formula  space group  theory  result
PaTiO₄Cl  C2/m  r2SCAN  nearest neighbours (Ti–O) 1.79 Å; nearest neighbours (Pa–O) 2.10 Å; nearest neighbours (Pa–Cl) 2.85 Å
Co₅Rh  Cmmm  r2SCAN  nearest neighbours (Co–Co) 2.47 Å; nearest neighbours (Co–Rh) 2.53 Å